Computed values

Ba2Ta5O9 [P4/mmm, tetragonal] by DFT-r2SCAN -> real dielectric function ε_1(633 nm) 1.6, dielectric loss factor ε″ at 633 nm wavelength 6.6
MgCuP [P-62m, hexagonal] by DFT-r2SCAN -> real dielectric function ε_1(633 nm) 23, dielectric loss factor ε″ at 633 nm wavelength 2.9
VWC [P3m1, trigonal] by DFT-r2SCAN -> real dielectric function ε_1(633 nm) 0.98, dielectric loss factor ε″ at 633 nm wavelength 23
Mg2TiRh4Ge [P4/mmm, tetragonal] by DFT-r2SCAN -> real dielectric function ε_1(633 nm) 8.1, dielectric loss factor ε″ at 633 nm wavelength 21